Calculated properties

DFT-HSE06 gives 6H-perovskite Ba3LaIr2O9 a sizes of the largest moments within atomic spheres (Ir) of 0.20 μB and a sizes of the largest moments within atomic spheres (O) of 0.14 μB.
DFT-HSE06 predicts that the (10-1) surface plane of BiAsTe3 in P21/m (terminated by 2 Te, with As beneath, from the bulk band edges) has a surface ionization energy of 5.24 eV.
r2SCAN+rVV10 gives KNaPdCl6 in P312 a quadrupole coupling size (Na) of 1.37 MHz, a highest NQR line (Na) of 0.684 MHz, a field gradient Vzz (Cl) of 28.1 ×10²¹ V/m², a field gradient's asymmetry (Cl) of 0.12, a quadrupole coupling size (Cl) of 55.4 MHz and a highest NQR line (Cl) of 27.8 MHz.
r2SCANh gives orthorhombic barium carbonate in Pnma a calculated least direct gap of 5.95 eV.
r2SCAN + SOC predicts that LaBi3S6 in P21/m (remark: The undoped crystal's own electrons and holes change the coefficient by 10 μV/K or more up to 10¹⁸ per cm³ at 900 K, and the second set's often at heavier doping and lower temperature too. Those values hang on the gap, and on giving electrons and holes the same relaxation time. r2SCAN usually makes a gap too narrow. HSE06 gives these bands a gap of 1.32 eV) has a undoped Seebeck coefficient with scattering by density of states (600 K) of -523 μV/K and a undoped Seebeck coefficient with scattering by density of states (900 K) of -379 μV/K.
DFT-HSE06 predicts that YBiTe3 in R-3m has a calculated band gap of 1.03 eV.
r2SCAN+rVV10 gives Sr3Bi2O in Cmcm an elastic constant (C44) of 20.7 GPa, an elastic constant (C55) of 15.5 GPa and an elastic constant (C66) of 27.7 GPa.
DFT-r2SCAN predicts that the (10-10) surface of TmHfN2 in P63/mmc has a surface energy of 1.75 J/m2.
HISS predicts that V2ZrCrN4 in Pmmm has a calculated band gap of 0.00 eV.
MS-PBEl predicts that Zr3Te2 in I4/mmm (-1.5% biaxial strain in the (001) plane) has a density of states within about 0.2 eV of the Fermi level of 0.536 states/eV per atom.
DFT-PBEsol predicts that ScWN3 in Pmc21 has a lowest optical phonon at the zone centre (negative if imaginary) of 87.81 cm⁻¹, a mean electronic relative permittivity of 10.54 and a long-wavelength refractive index (mean over directions) of 3.247.
DFT-r2SCAN gives SrRhAs in P213 a formation energy of -1.00 eV/atom.
DFT-r2SCAN predicts that RuO2 in C2/m has an elastic constant (C46) of 1.1 GPa.
r2SCAN+rVV10 with HSE06 band edges gives the β-SiB3(010)/PbFCl-type lanthanum fluorosulfide (001) heterojunction a valence offset (film less substrate) of 1.50 eV and a conduction offset (film less substrate) of 1.33 eV.
r2SCAN+rVV10 gives BaAuSbTe3 in P21/m a gap slope with pressure of 56.2 meV/GPa, a calculated gap slope with log volume of -1.92 eV, a calculated least direct gap slope with log volume of -2.78 eV and a hydrostatic bulk modulus of 34.2 GPa.
r2SCAN+U gives DyCu3Mn4O12 in Im-3 a formation energy of -1.87 eV/atom.
r2SCAN+rVV10 predicts that C11H8N3NiS4 in P-1 has an electrons per atom (filled shells, H 1s) of 0.6, a band centre from the valence band top (filled shells, H 1s) of -7.40 eV, an electrons per atom (filled shells, S 3p) of 4.2 and a band centre from the valence band top (filled shells, S 3p) of -3.39 eV.
DFT-r2SCAN predicts that scandium niobate in Pnc2 (remark: signs depend on the cell's orientation) has an ions' part of the Pockels coefficient (r42) of 5.69 pm/V, an ions' part of the Pockels coefficient (r33) of 5.47 pm/V, an ions' part of the Pockels coefficient (r23) of 4.17 pm/V, an ions' part of the Pockels coefficient (r51) of 2.13 pm/V and an ions' part of the Pockels coefficient (r13) of 1.86 pm/V.
r2SCAN+rVV10 predicts that Fr2Pa2S5 in Cmce has a field gradient Vzz (Fr) of -25.0 ×10²¹ V/m² and a field gradient's asymmetry (Fr) of 0.38.
DFT-HSE06 gives a hydrogen interstitial defect (H_i) in Mg3CdTe4 in P-43m a transition level above valence band (+1/-1) of 1.42 eV and a transition level below conduction band (+1/-1) of 1.34 eV.
DFT-r2SCAN predicts that ScZrAu2Ga2 in P-6m2 has a states at the Fermi level per eV per atom of its element (Sc 3d) of 1.17, a states at the Fermi level per eV per atom of its element (Zr 4d) of 1.29, a states at the Fermi level per eV per atom of its element (Au 5d) of 0.096, a states at the Fermi level per eV per atom of its element (Ga 4s) of 0.036 and a states at the Fermi level per eV per atom of its element (Ga 4p) of 0.28.
r2SCAN+rVV10 predicts that α-CaF2(111) covered by antifluorite potassium telluride (111) has a work of separation of 0.206 J/m², a shortest distance across of 2.58 Å and an interface dipole of -0.383 eV.
DFT-r2SCAN gives the (110) surface plane of Ti4TaC4 in I4/m (Ta-terminated, with TiC beneath) a work function of 3.00 eV.
rSCAN predicts that PbO in Pm-3m has a calculated band gap of 0.00 eV. In experiments on PbO (phase not stated), the band gap is 2.8 eV.